## FeNiCuF6 (#102)
r2SCAN+U results
electron density of states mass: 5.6 m_e
effective density of conduction states at 300 K: 3.3e+20 per cm³
distance to the next conduction band of its spin: 0.00 eV
distance to the conduction bottom of the other spin: 2.52 eV
hole mass: 10 m_e
hole density of states mass: 12 m_e

## C7H11MnN5O7 (P-1)
r2SCAN+rVV10 results
electron density of states mass: 14 m_e
effective density of conduction states at 300 K: 1.3e+21 per cm³
distance to the next conduction band of its spin: 0.06 eV
hole density of states mass: 21 m_e
effective density of valence states at 300 K: 2.5e+21 per cm³
distance to the next valence band of its spin: 0.18 eV

## Pd2BaS4 (#11)
DFT-r2SCAN results
electron density of states mass: 1.0 m_e
effective density of conduction states at 300 K: 2.6e+19 per cm³
distance to the next conduction band: 0.84 eV
hole mass: 1.9 m_e
hole density of states mass: 5.1 m_e
effective density of valence states at 300 K: 2.9e+20 per cm³

## LiBSe3 (#2)
DFT-r2SCAN results
electron density of states mass: 2.1 m_e
effective density of conduction states at 300 K: 7.7e+19 per cm³
distance to the next conduction band: 0.61 eV
hole mass: 1.1 m_e
hole density of states mass: 2.6 m_e
effective density of valence states at 300 K: 1.1e+20 per cm³